formula	space group	functional	calculated E_gap [eV]
Pb2ZnSnS4	Pmm2	rev-vdW-DF2	0.00